First-principles data

rev-vdW-DF2 run on cinnabar (mercury sulfide) (P3_221, #154), at 1.5 GPa finished: calculated minimum direct energy gap = 1.015 eV; vs measured: HgS (P3121) at ambient pressure: band gap 2.0 eV (red form)
HSE06 + spin-orbit coupling run on K3VO3S (P21/m), holes (remark: The holes are so heavy that they may hop rather than move in bands, which the calculation assumes) finished: (PF/τ)_max (300 K) = 5.3 ×10¹⁰ W/(m K² s), (PF/τ)_max (600 K) = 6.0 ×10¹⁰ W/(m K² s), (PF/τ)_max (900 K) = 5.8 ×10¹⁰ W/(m K² s)
DFT-r2SCAN run on Al2Ga2Ni11Fe (P4/mmm, #123) finished: bulk modulus B = 199 GPa
GW (G0W0@r2SCAN) run on cesium hexafluoromanganate(IV) (Cs2MnF6) (Fm-3m, #225) finished: calculated smallest direct gap = 7.09 eV, bandgap calculated with spin–orbit coupling (SOC) = 6.99 eV, abs(E_VBM↑ − E_VBM↓) = 1.25 eV, CBM splitting between the two spin channels = 0.08 eV, quasi-particle pole strength at the valence band top = 0.76, QP renormalization factor Z_CBM = 0.77
DFT-r2SCAN run on Mg3SeO6 (R-3, #148) finished: Pugh ratio (K/G) = 1.65, compressional wave velocity = 8.11 km/s, transverse elastic wave velocity vt = 4.70 km/s, average speed of sound = 5.21 km/s, θ_Debye = 716 K, κL,min = 2.1 W/mK
DFT-r2SCAN run on InTaTi6 (R-3m, #166) finished: interband part of Im ε(ω) at a photon energy of 3 eV = 17, interband part of Im ε(ω) at a photon energy of 5 eV = 8.1
DFT-r2SCAN run on PtNiMg2 (Cmmm, #65) finished: magnitude of the Ni quadrupole coupling constant = 3.79 MHz, highest Ni NQR frequency = 2.04 MHz
PBEsol + spin-orbit coupling run on MoTaN (P4/nmm, #129) finished: ΔSC = 0.043 meV, relative variation of the superconducting energy gap Δ = 250 %, λL = 42 nm, coherence length ξ = 2800 nm, phonon-enhanced Sommerfeld coefficient = 2.1 mJ/(K² mol of formula units), N(EF) for both spins = 0.22 per eV per atom